Calculated properties

At the r²SCAN level, Al1 Ca2 Ga1 H2 Sn2 in P3m1, No. 156 shows a volume of the conventional unit cell of 327.7 Å³ and a number of formula units Z of 2.
At the r²SCAN+rVV10 level, Ti2Ta3HgF2 in C2/m shows a volume of the conventional unit cell of 264.6 Å³ and a number of formula units Z of 2.
According to PW91, O4 Si1 Sn1 in Cmmm, No. 65 has a volume of the conventional unit cell of 125.0 Å³, a number of formula units Z of 2 and a volume per atom of 10.42 Å³.
At the MACE-MPA-0 (machine-learned potential) level, Al6 Co1 Ga2 in Immm, No. 71 shows a volume of the conventional unit cell (Z = 2) of 307.8 Å³ and a volume per atom of 17.10 Å³.
At the PET-MAD-S 1.6 (machine-learned potential) level, Nb3Pd in Cmmm shows a volume of the conventional unit cell (8 atoms) of 137.9 Å³ and a volume per atom of 17.24 Å³.
According to r²SCAN+rVV10, Cs1 Ge9 Ni27 Te18 in P-6m2, No. 187 has a volume of the conventional unit cell (55 atoms) of 1278 Å³.
At the PET-OMat-S (machine-learned potential) level, CrVO4 in Cmmm shows a volume of the conventional unit cell (12 atoms) of 122.8 Å³.
At the r²SCAN level, CsK2MgF5 in Immm shows a volume of the conventional unit cell (18 atoms) of 309.4 Å³.
At the HSE06+D3(BJ) level, PN in C2/m shows a volume of the conventional unit cell of 155.4 Å³ and a number of formula units Z of 4.
According to GGA-PBEsol, W2NiIr3Co2 in Pm has a volume of the conventional unit cell (Z = 1) of 103.8 Å³.
According to PET-MAD-S 1.6 (machine-learned potential), Hf1 In1 Ti2 in P4/mmm, No. 123 has a volume of the conventional unit cell (Z = 1) of 76.49 Å³ and a volume per atom of 19.12 Å³.
According to r²SCAN, B1 Ga1 N2 in P-4m2, No. 115 has a volume of the conventional unit cell of 33.69 Å³ and a number of formula units Z of 1.
At the r²SCAN level, Al2 Au1 Ba1 Ge1 in I4mm, No. 107 shows a volume of the conventional unit cell of 224.8 Å³ and a number of formula units Z of 2.
At the PBEsol+U level, Ba1 Hf2 La1 O5 in P4/mmm, No. 123 shows a volume of the conventional unit cell (Z = 1) of 131.9 Å³.
According to rev-vdW-DF2, Bi1 Sb3 Se1 Te5 in Cm, No. 8 has a volume of the conventional unit cell (20 atoms) of 646.2 Å³.
At the HSEsol level, Ge1 Ru10 Si1 in C2/m, No. 12 shows a volume of the conventional unit cell of 315.2 Å³ and a number of formula units Z of 2.
At the GGA-PBEsol level, Mg1 Pb1 in P6_3/mmc, No. 194 shows a volume of the conventional unit cell of 109.8 Å³ and a number of formula units Z of 2.
According to r²SCAN, Cr1 N2 Ni1 in I-42d, No. 122 has a volume of the conventional unit cell (16 atoms) of 164.5 Å³ and a volume per atom of 10.28 Å³.
According to r²SCAN, Sc4Se4S in P-1 has a volume of the conventional unit cell (18 atoms) of 389.3 Å³.
According to MACE-MPA-0 (a learned potential that was trained on PBE), at its own relaxed structure and not DFT's, Cl3 Re1 in R-3m, No. 166 has a volume of the conventional unit cell (hexagonal axes, Z = 18) of 2128 Å³.
At the HSE12s level, L12 PuPt3 (remark: doubtful) shows a volume of the conventional unit cell of 69.88 Å³ and a number of atoms in the cell of 4.
According to GFN1-xTB (tight binding), Ge3C in C2/m has a volume of the conventional unit cell (Z = 4) of 289.9 Å³.
According to r²SCAN, Cd4 S3 Se1 in P3m1, No. 156 has a volume of the conventional unit cell (8 atoms) of 209.8 Å³.
At the rev-vdW-DF2 level, Mo1 Nb1 Se3 Te1 in P3m1, No. 156 shows a volume of the conventional unit cell of 133.7 Å³ and a number of formula units Z of 1.
According to r²SCAN+U, Co1 F6 Mg1 Sn1 in P312, No. 149 has a volume of the conventional unit cell of 124.7 Å³, a number of formula units Z of 1 and a volume per atom of 13.86 Å³.
According to MACE-MPA-0 (machine-learned potential), Au1 O2 Rb5 Te1 in P4/mmm, No. 123 has a volume of the conventional unit cell (9 atoms) of 310.1 Å³.
According to r²SCAN, HfZrN2 in P4/mmm has a volume of the conventional unit cell (4 atoms) of 47.28 Å³.
According to GGA-PBE, Na2 O2 in P-62m, No. 189 has a volume of the conventional unit cell (Z = 3) of 153.8 Å³.
According to GGA-PBEsol, Al4 Nb1 Ti3 in Pm, No. 6 has a volume of the conventional unit cell of 127.8 Å³ and a number of formula units Z of 1.
At the LDA level, InGa2N3 in Imm2 shows a volume of the conventional unit cell (Z = 2) of 147.6 Å³ and a volume per atom of 12.30 Å³.
At the r²SCAN level, Ge1 Mg1 N2 in P3m1, No. 156 shows a volume of the conventional unit cell (Z = 1) of 47.75 Å³ and a volume per atom of 11.94 Å³.
According to SevenNet-0 (machine-learned potential), TaNbRu4Co2 in Pmm2 has a volume of the conventional unit cell of 112.3 Å³ and a number of formula units Z of 1.